r²SCAN+D3(BJ) predicts that Al2I6Sn (space group R3) has a computed band gap of 2.31 eV. HSE gives C10H11NTe (space group P-1) a computed band gap of 3.77 eV. r²SCAN predicts that AsMoNi (space group P-62m) has a computed band gap of 0.00 eV. mBEEF predicts that CsKSe (space group F-43m) has a computed band gap of 2.43 eV. HSE predicts that AlH6K2Li (space group Fm-3m) has a computed band gap of 3.51 eV. HSE predicts that GeN3Sr3 (space group R-3) has a computed band gap of 0.80 eV. HSE predicts that Ba2MnO6Pb (space group P-3m1) (up-up-down magnetic order) has a computed band gap of 3.12 eV. r²SCAN predicts that AsGa3Sb2 (space group P63mc) has a computed band gap of 0.00 eV. HSE predicts that MgTi2Rh (space group P4mm) (at 6 GPa) has a computed band gap of 0.00 eV. HSE predicts that GeSi2Y2 (space group Immm) has a computed band gap of 0.00 eV. B1WC gives ordered Ga0.875Al0.125Te0.375Se0.625 (space group P3m1) (pressurized to 8 GPa) a computed band gap of 0.81 eV. HSE predicts that La5P8Y3 (space group R-3m) has a computed band gap of 0.00 eV. HSE gives Hg2K2ORb2 (space group C2/m) a computed band gap of 0.00 eV. r²SCAN gives As3AuCa2Pd4 (space group P-4m2) a computed band gap of 0.00 eV. HSE predicts that ordered Pb2SnSe0.5Te2.5 (space group P3m1) has a computed band gap of 0.64 eV. G0W0 with spin-orbit coupling gives Mg2CdSe3 (space group Cc) a computed band gap of 3.40 eV.